orthorhombic GaNiPr [Pnma] / r2SCAN meta-GGA / Vzz at the Ni nucleus 1.49 ×10²¹ V/m² / η of the EFG at Ni 0.17 / magnitude of the Ni quadrupole coupling constant 5.82 MHz / position of the highest-frequency peak in the nickel NQR spectrum 2.93 MHz / Vzz at the Ga nucleus -4.11 ×10²¹ V/m² / η of the EFG at Ga 0.55
NiAs-type magnesium selenide / r2SCAN meta-GGA / Vzz at the Mg nucleus -0.22 ×10²¹ V/m² / η of the EFG at Mg 0.00 / magnitude of the Mg quadrupole coupling constant 1.08 MHz / position of the highest-frequency peak in the magnesium NQR spectrum 0.325 MHz / Vzz at the Se nucleus 0.97 ×10²¹ V/m² / η of the EFG at Se 0.00
kesterite Ag2GeSe4Zn / r2SCAN meta-GGA / Vzz at the Zn nucleus -0.33 ×10²¹ V/m² / η of the EFG at Zn 0.00 / magnitude of the Zn quadrupole coupling constant 0.966 MHz / position of the highest-frequency peak in the zinc NQR spectrum 0.290 MHz / Vzz at the Ge nucleus -0.013 ×10²¹ V/m² / η of the EFG at Ge 0.00
orthorhombic Ru3Sn6Sr [Cmcm] / r2SCAN meta-GGA / Vzz at the Sr nucleus -2.52 ×10²¹ V/m² / η of the EFG at Sr 0.57 / magnitude of the Sr quadrupole coupling constant 18.5 MHz / position of the highest-frequency peak in the strontium NQR spectrum 3.01 MHz
Tb4N2Se3 [C2/m] / r2SCAN meta-GGA / Vzz at the N nucleus -2.02 ×10²¹ V/m² / η of the EFG at N 0.23 / magnitude of the N quadrupole coupling constant 1.00 MHz / position of the highest-frequency peak in the nitrogen NQR spectrum 0.806 MHz
trigonal Al2TaTi3 [P-3m1] / r2SCAN meta-GGA / Vzz at the Ta nucleus 7.10 ×10²¹ V/m² / η of the EFG at Ta 0.00 / magnitude of the Ta quadrupole coupling constant 544 MHz / position of the highest-frequency peak in the tantalum NQR spectrum 117 MHz / Vzz at the Al nucleus 0.73 ×10²¹ V/m² / η of the EFG at Al 0.00
Zr4AgAuN2 [Amm2] / r2SCAN meta-GGA / Vzz at the Ag nucleus 10.5 ×10²¹ V/m² / η of the EFG at Ag 0.11
rhombohedral CPbTh2 [R-3m] / r2SCAN meta-GGA / Vzz at the C nucleus -0.06 ×10²¹ V/m² / η of the EFG at C 0.00
monoclinic Au2Ca8Mg [C2/m] / r2SCAN meta-GGA / Vzz at the Mg nucleus -0.88 ×10²¹ V/m² / η of the EFG at Mg 0.40 / magnitude of the Mg quadrupole coupling constant 4.22 MHz / position of the highest-frequency peak in the magnesium NQR spectrum 1.23 MHz
orthorhombic B3Ba3BrO9Pb2 [C2221] / r2SCAN meta-GGA / Vzz at the Pb nucleus -22.5 ×10²¹ V/m² / η of the EFG at Pb 0.51 / Vzz at the Br nucleus 3.06 ×10²¹ V/m² / η of the EFG at Br 0.75 / magnitude of the Br quadrupole coupling constant 22.9 MHz / position of the highest-frequency peak in the bromine NQR spectrum 12.5 MHz
tetragonal GaYZr [P4/nmm] / r2SCAN meta-GGA / Vzz at the Ga nucleus -0.93 ×10²¹ V/m² / η of the EFG at Ga 0.00 / magnitude of the Ga quadrupole coupling constant 3.84 MHz / position of the highest-frequency peak in the gallium NQR spectrum 1.92 MHz
rhombohedral Co3Ni3S8 [R-3m] / r2SCAN meta-GGA / Vzz at the Ni nucleus -2.07 ×10²¹ V/m² / η of the EFG at Ni 0.05 / magnitude of the Ni quadrupole coupling constant 8.13 MHz / position of the highest-frequency peak in the nickel NQR spectrum 4.06 MHz